Simulation summary

Crystal	Space group	Functional	Remark	Result
Al3B2As5	R3m	vdW-DF2	doubtful: it includes the strain energy of another functional's geometry	formation energy -0.2 eV per atom
BaCaSi	Pnma	DFT-r2SCAN	-	quadrupole coupling size (Ca) 0.319 MHz; highest NQR line (Ca) 0.068 MHz; field gradient Vzz (Si) 0.53 ×10²¹ V/m²; field gradient's asymmetry (Si) 0.07
TiTa2NbB4	Pmm2	DFT-r2SCAN	-	field gradient Vzz (Ti) 1.20 ×10²¹ V/m²; field gradient's asymmetry (Ti) 0.08; quadrupole coupling size (Ti) 7.14 MHz; highest NQR line (Ti) 1.53 MHz; field gradient Vzz (Nb) 3.00 ×10²¹ V/m²; field gradient's asymmetry (Nb) 0.99
Sm$_2$MoO$_6$	C2/c	DFT-r2SCAN	-	electron mass (at 8° from c) 4.2 m_e; electron mass (at 8° from the normal to the bc plane) 22 m_e; electron mass (along b) 31 m_e